Calculations on OsPS (P21/c) with r2SCAN meta-GGA yield an elastic constant (C11) of 413 GPa, an elastic constant (C12) of 84.1 GPa, an elastic constant (C13) of 93.1 GPa, an elastic constant (C22) of 502 GPa, an elastic constant (C23) of 78.9 GPa and an elastic constant (C33) of 431 GPa.
Calculations on Li2Mg[B6O7(OH)6]2·2H2O (No. 2) with r2SCAN+rVV10 yield an elastic constant (C24) of 8.0 GPa, an elastic constant (C25) of 0.7 GPa, an elastic constant (C26) of -5.0 GPa, an elastic constant (C34) of 11.8 GPa, an elastic constant (C35) of 10.5 GPa and an elastic constant (C36) of -7.7 GPa.
With r2SCAN meta-GGA, we obtain for FeNi5 (C2/m) an elastic constant (C46) of -41.0 GPa.
Calculations on CaMn3V4O12 (calcium manganese vanadium oxide) (No. 12) with r2SCAN+U yield an elastic constant (C46) of -2.1 GPa.
With r2SCAN meta-GGA, we obtain for the V-W-Al compound V2W2Al (No. 12) an elastic constant (C11) of 339 GPa, an elastic constant (C12) of 148 GPa, an elastic constant (C13) of 110 GPa, an elastic constant (C22) of 337 GPa, an elastic constant (C23) of 118 GPa and an elastic constant (C33) of 380 GPa.
Calculations on the Ti-Nb-Ir compound Ti4NbIr3 (No. 47) with r2SCAN meta-GGA yield an elastic constant (C44) of 123 GPa, an elastic constant (C55) of 85.4 GPa and an elastic constant (C66) of 88.1 GPa.
With r2SCAN meta-GGA, we obtain for the Y-Mg-Ni compound Y4Mg3Ni2 (No. 10) an elastic constant (C11) of 70.8 GPa, an elastic constant (C12) of 36.9 GPa, an elastic constant (C13) of 37.4 GPa, an elastic constant (C22) of 78.0 GPa, an elastic constant (C23) of 39.7 GPa and an elastic constant (C33) of 69.9 GPa.
Calculations on TiAs2O7 (C2/c) with r2SCAN meta-GGA yield an elastic constant (C46) of 18.6 GPa.
Calculations on CaMg3In2 (C2/m) with r2SCAN meta-GGA yield an elastic constant (C46) of 0.7 GPa.
With r2SCAN+rVV10, we obtain for Ti(H2PO4)(PO4) (P21/c) an elastic constant (C11) of 134 GPa, an elastic constant (C12) of 10.9 GPa, an elastic constant (C13) of 12.9 GPa, an elastic constant (C22) of 168 GPa, an elastic constant (C23) of 8.7 GPa and an elastic constant (C33) of 62.5 GPa.
With r2SCAN meta-GGA, we obtain for YAgTe2O8 (I-4) an elastic constant (C16) of 16.0 GPa.
With r2SCAN meta-GGA, we obtain for Y3O3Se (No. 148) an elastic constant (C15) of 1.0 GPa.
With r2SCAN meta-GGA, we obtain for AuRhSnSe3 (gold rhodium tin selenide) (No. 63) an elastic constant (C44) of 17.0 GPa, an elastic constant (C55) of 27.2 GPa and an elastic constant (C66) of 16.2 GPa.
With r2SCAN meta-GGA, we obtain for GaVO4 (gallium vanadate) (No. 12) an elastic constant (C44) of 58.9 GPa, an elastic constant (C55) of 63.6 GPa, an elastic constant (C66) of 72.8 GPa, an elastic constant (C15) of 0.0 GPa, an elastic constant (C25) of -3.0 GPa and an elastic constant (C35) of 11.4 GPa.
Calculations on Ag3CrF7 (silver chromium fluoride) (No. 8) with r2SCAN+U yield an elastic constant (C46) of 0.6 GPa.
Calculations on HoTe2O5Cl (P-1) with r2SCAN+rVV10 yield an elastic constant (C11) of 130 GPa, an elastic constant (C12) of 31.6 GPa, an elastic constant (C13) of 15.0 GPa, an elastic constant (C22) of 106 GPa, an elastic constant (C23) of 16.5 GPa and an elastic constant (C33) of 41.5 GPa.